Simulation summary

[PET-OMat-S (machine-learned potential)] Cd2V3O8 (C2/m): volume of the unit cell = 321.9 Å³, number of formula units Z = 2
[MACE-MPA-0 (machine-learned potential)] Ti4N5 (I4/m): volume of the unit cell (18 atoms) = 187.0 Å³
[r2SCAN+U+rVV10] BiNi3O6 (P-31c): volume of the unit cell = 213.4 Å³, number of formula units Z = 2, volume per atom = 10.67 Å³
[DFT (r2SCAN)] K2NaAg3(CN)6 (P-31m): volume of the unit cell = 356.2 Å³, number of formula units Z = 1